Calculated properties

[Boltzmann equation in r2SCAN] Fe2Ga3N5 (Imm2), temperature: 300 (remark: without scattering by spins): average κ_L (r2SCAN, 300 K) = 101.3 W/m·K, 300 K lattice thermal conductivity (LTC) in the lowest-κ direction from r2SCAN Boltzmann transport calculations = 77.98 W/m·K, highest-to-lowest directional ratio of lattice thermal conductivity κ_l at 300 K obtained by solving the BTE with r2SCAN force constants = 1.56